Calculated properties

compound	space group	method	result
AuCu<sub>5</sub>	Cm	r2SCAN meta-GGA	unscreened intraband plasma energy 7.67 eV; minimum Drude plasma frequency over polarization directions 7.10 eV; −ε<sub>1</sub>/ε<sub>2</sub> at 633 nm 0.94; solar absorptance α<sub>s</sub> (opaque) 23 %; fraction of daylight transmitted by a 10-nm-thick film 33 %; energy width ΔE of the hyperbolic window 0.00 eV
ZnCuRu<sub>2</sub>Y<sub>4</sub>	R-3m	r2SCAN meta-GGA	unscreened intraband plasma energy 4.85 eV; ħω of the lowest plasmon 12.50 eV; −ε<sub>1</sub>/ε<sub>2</sub> at 633 nm 0.11; solar absorptance α<sub>s</sub> (opaque) 42 %; fraction of daylight transmitted by a 10-nm-thick film 31 %; energy width ΔE of the hyperbolic window 0.00 eV
Pt<sub>3</sub>PdCa<sub>4</sub>	P4/mmm	r2SCAN meta-GGA	unscreened intraband plasma energy 3.07 eV; minimum Drude plasma frequency over polarization directions 2.78 eV; ħω of the lowest plasmon 10.42 eV; −ε<sub>1</sub>/ε<sub>2</sub> at 633 nm 1.2; solar absorptance α<sub>s</sub> (opaque) 31 %; fraction of daylight transmitted by a 10-nm-thick film 37 %
CuMg<sub>2</sub>Ca	P4/nmm	r2SCAN meta-GGA	unscreened intraband plasma energy 5.64 eV; ħω of the lowest plasmon 10.41 eV; −ε<sub>1</sub>/ε<sub>2</sub> at 633 nm 1.8; solar absorptance α<sub>s</sub> (opaque) 19 %; fraction of daylight transmitted by a 10-nm-thick film 38 %; energy width ΔE of the hyperbolic window 0.00 eV
LaCoZn2Ga	P4/mmm	r2SCAN meta-GGA	unscreened intraband plasma energy 2.93 eV; minimum Drude plasma frequency over polarization directions 2.85 eV; ħω of the lowest plasmon 13.15 eV; solar absorptance α<sub>s</sub> (opaque) 51 %; fraction of daylight transmitted by a 10-nm-thick film 24 %; energy width ΔE of the hyperbolic window 0.00 eV
Mn4AlSiC2	P-6m2	r2SCAN meta-GGA	unscreened intraband plasma energy 2.87 eV; minimum Drude plasma frequency over polarization directions 2.24 eV; ħω of the lowest plasmon 13.75 eV; solar absorptance α<sub>s</sub> (opaque) 47 %; fraction of daylight transmitted by a 10-nm-thick film 20 %; energy width ΔE of the hyperbolic window 0.00 eV
Zn<sub>5</sub>Mg<sub>6</sub>	C2/m	r2SCAN meta-GGA	unscreened intraband plasma energy 6.32 eV; minimum Drude plasma frequency over polarization directions 6.02 eV; ħω of the lowest plasmon 11.45 eV; −ε<sub>1</sub>/ε<sub>2</sub> at 633 nm 1.4; solar absorptance α<sub>s</sub> (opaque) 18 %; fraction of daylight transmitted by a 10-nm-thick film 18 %
RhRu<sub>5</sub>V<sub>2</sub>	I4/mmm	r2SCAN meta-GGA	unscreened intraband plasma energy 7.01 eV; ħω of the lowest plasmon 10.00 eV; −ε<sub>1</sub>/ε<sub>2</sub> at 633 nm 0.16; solar absorptance α<sub>s</sub> (opaque) 26 %; fraction of daylight transmitted by a 10-nm-thick film 7 %; energy width ΔE of the hyperbolic window 0.00 eV
Ga<sub>2</sub>ZnBaGe	Imm2	r2SCAN meta-GGA	unscreened intraband plasma energy 3.49 eV; minimum Drude plasma frequency over polarization directions 2.71 eV; ħω of the lowest plasmon 12.35 eV; solar absorptance α<sub>s</sub> (opaque) 42 %; fraction of daylight transmitted by a 10-nm-thick film 17 %; energy width ΔE of the hyperbolic window 0.00 eV
Al<sub>2</sub>Pt<sub>3</sub>Y	P6<sub>3</sub>/mmc	r2SCAN meta-GGA	unscreened intraband plasma energy 4.99 eV; minimum Drude plasma frequency over polarization directions 4.36 eV; ħω of the lowest plasmon 16.61 eV; −ε<sub>1</sub>/ε<sub>2</sub> at 633 nm 0.30; solar absorptance α<sub>s</sub> (opaque) 41 %; fraction of daylight transmitted by a 10-nm-thick film 39 %
Mg<sub>5</sub>ScLa<sub>2</sub>	I4/mmm	r2SCAN meta-GGA	unscreened intraband plasma energy 3.12 eV; minimum Drude plasma frequency over polarization directions 2.54 eV; ħω of the lowest plasmon 10.94 eV; −ε<sub>1</sub>/ε<sub>2</sub> at 633 nm 0.37; solar absorptance α<sub>s</sub> (opaque) 36 %; fraction of daylight transmitted by a 10-nm-thick film 24 %
W<sub>3</sub>TiP<sub>4</sub>	Pm	r2SCAN meta-GGA	unscreened intraband plasma energy 3.06 eV; minimum Drude plasma frequency over polarization directions 2.58 eV; ħω of the lowest plasmon 22.28 eV; solar absorptance α<sub>s</sub> (opaque) 46 %; fraction of daylight transmitted by a 10-nm-thick film 24 %; energy width ΔE of the hyperbolic window 0.00 eV
AgCu<sub>4</sub>Zr	F-43m	r2SCAN meta-GGA	unscreened intraband plasma energy 4.06 eV; ħω of the lowest plasmon 10.12 eV; −ε<sub>1</sub>/ε<sub>2</sub> at 633 nm 0.13; solar absorptance α<sub>s</sub> (opaque) 39 %; fraction of daylight transmitted by a 10-nm-thick film 24 %; average interband ε₂ between 800 and 2500 nm 44
Sc3RuGa2	P4/mmm	r2SCAN meta-GGA	unscreened intraband plasma energy 3.89 eV; minimum Drude plasma frequency over polarization directions 3.83 eV; ħω of the lowest plasmon 14.08 eV; solar absorptance α<sub>s</sub> (opaque) 45 %; fraction of daylight transmitted by a 10-nm-thick film 17 %; energy width ΔE of the hyperbolic window 0.00 eV
IrY<sub>2</sub>P	Amm2	r2SCAN meta-GGA	unscreened intraband plasma energy 2.57 eV; minimum Drude plasma frequency over polarization directions 1.25 eV; ħω of the lowest plasmon 15.15 eV; solar absorptance α<sub>s</sub> (opaque) 50 %; fraction of daylight transmitted by a 10-nm-thick film 22 %; energy width ΔE of the hyperbolic window 0.02 eV
Ir<sub>5</sub>Rh<sub>4</sub>Ni	P4/mmm	r2SCAN meta-GGA	unscreened intraband plasma energy 8.33 eV; minimum Drude plasma frequency over polarization directions 7.44 eV; −ε<sub>1</sub>/ε<sub>2</sub> at 633 nm 0.83; solar absorptance α<sub>s</sub> (opaque) 19 %; fraction of daylight transmitted by a 10-nm-thick film 9 %; energy width ΔE of the hyperbolic window 0.00 eV
V<sub>2</sub>TaB<sub>4</sub>	Immm	r2SCAN meta-GGA	unscreened intraband plasma energy 4.92 eV; minimum Drude plasma frequency over polarization directions 4.62 eV; −ε<sub>1</sub>/ε<sub>2</sub> at 633 nm 0.09; solar absorptance α<sub>s</sub> (opaque) 41 %; fraction of daylight transmitted by a 10-nm-thick film 24 %; average interband ε₂ between 800 and 2500 nm 37
Au<sub>2</sub>CuMg<sub>8</sub>	Immm	r2SCAN meta-GGA	unscreened intraband plasma energy 6.05 eV; minimum Drude plasma frequency over polarization directions 5.77 eV; ħω of the lowest plasmon 10.94 eV; −ε<sub>1</sub>/ε<sub>2</sub> at 633 nm 0.49; solar absorptance α<sub>s</sub> (opaque) 25 %; fraction of daylight transmitted by a 10-nm-thick film 18 %
La3IrC4	C2/m	r2SCAN meta-GGA	unscreened intraband plasma energy 2.12 eV; minimum Drude plasma frequency over polarization directions 1.74 eV; ħω of the lowest plasmon 11.00 eV; −ε<sub>1</sub>/ε<sub>2</sub> at 633 nm 0.17; solar absorptance α<sub>s</sub> (opaque) 50 %; fraction of daylight transmitted by a 10-nm-thick film 46 %
Chevrel-phase Mo<sub>6</sub>TmS<sub>8</sub>	-	r2SCAN meta-GGA	unscreened intraband plasma energy 1.49 eV; minimum Drude plasma frequency over polarization directions 0.98 eV; ħω of the lowest plasmon 21.86 eV; solar absorptance α<sub>s</sub> (opaque) 60 %; fraction of daylight transmitted by a 10-nm-thick film 24 %; energy width ΔE of the hyperbolic window 0.00 eV
Sn<sub>5</sub>SbSe<sub>4</sub>	I4/m	r2SCAN+rVV10	unscreened intraband plasma energy 3.24 eV; minimum Drude plasma frequency over polarization directions 2.98 eV; ħω of the lowest plasmon 15.50 eV; solar absorptance α<sub>s</sub> (opaque) 39 %; fraction of daylight transmitted by a 10-nm-thick film 10 %; energy width ΔE of the hyperbolic window 0.00 eV
VWMo	C2/m	r2SCAN meta-GGA	unscreened intraband plasma energy 6.73 eV; minimum Drude plasma frequency over polarization directions 6.60 eV; ħω of the lowest plasmon 11.03 eV; −ε<sub>1</sub>/ε<sub>2</sub> at 633 nm 0.01; solar absorptance α<sub>s</sub> (opaque) 35 %; fraction of daylight transmitted by a 10-nm-thick film 16 %
BiInY	I4/mmm	r2SCAN+rVV10	unscreened intraband plasma energy 3.83 eV; ħω of the lowest plasmon 13.47 eV; −ε<sub>1</sub>/ε<sub>2</sub> at 633 nm 0.28; solar absorptance α<sub>s</sub> (opaque) 42 %; fraction of daylight transmitted by a 10-nm-thick film 24 %; energy width ΔE of the hyperbolic window 0.00 eV
V4Fe3Ru	P4/mmm	r2SCAN meta-GGA	unscreened intraband plasma energy 4.19 eV; ħω of the lowest plasmon 12.91 eV; solar absorptance α<sub>s</sub> (opaque) 39 %; fraction of daylight transmitted by a 10-nm-thick film 19 %; energy width ΔE of the hyperbolic window 0.00 eV; average interband ε₂ between 800 and 2500 nm 41
Ni<sub>3</sub>MgLa<sub>2</sub>P<sub>4</sub>	P-4m2	r2SCAN meta-GGA	unscreened intraband plasma energy 2.68 eV; minimum Drude plasma frequency over polarization directions 2.34 eV; ħω of the lowest plasmon 16.34 eV; solar absorptance α<sub>s</sub> (opaque) 52 %; fraction of daylight transmitted by a 10-nm-thick film 31 %; energy width ΔE of the hyperbolic window 0.00 eV
gold(I) phosphide	Pmmn	r2SCAN meta-GGA	unscreened intraband plasma energy 4.24 eV; minimum Drude plasma frequency over polarization directions 3.31 eV; ħω of the lowest plasmon 11.19 eV; −ε<sub>1</sub>/ε<sub>2</sub> at 633 nm 0.15; solar absorptance α<sub>s</sub> (opaque) 39 %; fraction of daylight transmitted by a 10-nm-thick film 20 %
Ag<sub>5</sub>SrTe<sub>4</sub>	Immm	r2SCAN+rVV10	unscreened intraband plasma energy 2.30 eV; minimum Drude plasma frequency over polarization directions 1.60 eV; ħω of the lowest plasmon 12.57 eV; solar absorptance α<sub>s</sub> (opaque) 71 %; fraction of daylight transmitted by a 10-nm-thick film 63 %; energy width ΔE of the hyperbolic window 0.00 eV
In<sub>2</sub>Ti<sub>3</sub>HfC<sub>2</sub>	P3m1	r2SCAN meta-GGA	unscreened intraband plasma energy 3.70 eV; minimum Drude plasma frequency over polarization directions 1.73 eV; ħω of the lowest plasmon 14.96 eV; solar absorptance α<sub>s</sub> (opaque) 48 %; fraction of daylight transmitted by a 10-nm-thick film 23 %; energy width ΔE of the hyperbolic window 0.00 eV
La3Ir2	R-3c	r2SCAN meta-GGA	unscreened intraband plasma energy 2.63 eV; minimum Drude plasma frequency over polarization directions 2.49 eV; ħω of the lowest plasmon 10.19 eV; solar absorptance α<sub>s</sub> (opaque) 50 %; fraction of daylight transmitted by a 10-nm-thick film 28 %; energy width ΔE of the hyperbolic window 0.00 eV
TiCo<sub>2</sub>Ge	Fm-3m	r2SCAN meta-GGA	unscreened intraband plasma energy 2.95 eV; solar absorptance α<sub>s</sub> (opaque) 52 %; fraction of daylight transmitted by a 10-nm-thick film 16 %; average interband ε₂ between 800 and 2500 nm 8.4
MgIr4Zn2Ge	P4/mmm	r2SCAN meta-GGA	unscreened intraband plasma energy 6.58 eV; minimum Drude plasma frequency over polarization directions 6.39 eV; ħω of the lowest plasmon 20.04 eV; solar absorptance α<sub>s</sub> (opaque) 41 %; fraction of daylight transmitted by a 10-nm-thick film 29 %; energy width ΔE of the hyperbolic window 0.00 eV
ScPd9Ga2	P4/mmm	r2SCAN meta-GGA	unscreened intraband plasma energy 3.87 eV; minimum Drude plasma frequency over polarization directions 3.23 eV; solar absorptance α<sub>s</sub> (opaque) 39 %; fraction of daylight transmitted by a 10-nm-thick film 15 %; energy width ΔE of the hyperbolic window 0.00 eV; average interband ε₂ between 800 and 2500 nm 39